DFT results

According to r2SCAN+rVV10, YbTe (Fm-3m) has a rigidity modulus of 32.9 GPa, a Young's modulus of 79.3 GPa, a Poisson ratio of 0.21, a volumetric mass density of 8.27 g/cm3, a bulk modulus of 44.9 GPa and a universal anisotropy index A^U of 1.1. Experiment gives it a bulk modulus of 46 GPa (298 K). According to DFT-r2SCAN, Ni4 Pt1 Zr1 (F4̄3m) has a rigidity modulus of 104 GPa, a Young's modulus of 268 GPa, a Poisson ratio of 0.29, a volumetric mass density of 11.3 g/cm3, a bulk modulus of 217 GPa and a universal anisotropy index A^U of 0.02. According to DFT-PBEsol, Mg6B2N (P-6m2) has a rigidity modulus of 41 GPa and a Young's modulus of 100 GPa. According to DFT-r2SCAN, Co1 Ge4 (I4/mmm) has a rigidity modulus of 60.8 GPa, a Young's modulus of 152 GPa, a Poisson ratio of 0.25, a volumetric mass density of 7.02 g/cm3 and a bulk modulus of 99.3 GPa. At the r2SCAN+rVV10 level, Cu2 Te3 Y1 (C2/m) shows a rigidity modulus of 13.7 GPa, a Young's modulus of 36.7 GPa, a Poisson ratio of 0.34, a volumetric mass density of 6.18 g/cm3, a bulk modulus of 37.4 GPa and a universal anisotropy index A^U of 0.69. At the r2SCAN+rVV10 level, In2 Se5 (Cc) shows a rigidity modulus of 10.0 GPa, a Young's modulus of 25.9 GPa, a Poisson ratio of 0.29, a volumetric mass density of 5.35 g/cm3, a bulk modulus of 20.4 GPa and a universal anisotropy index A^U of 0.80. According to DFT-r2SCAN, Lu1 O5 Sc1 Si1 (C2/c) has a rigidity modulus of 62 GPa and a Young's modulus of 160 GPa. At the DFT-r2SCAN level, Gd3 O7 Ru1 (Cmcm) shows a rigidity modulus of 81.6 GPa, a Young's modulus of 207 GPa, a Poisson ratio of 0.27, a volumetric mass density of 7.90 g/cm3, a bulk modulus of 143 GPa and a universal anisotropy index A^U of 0.30.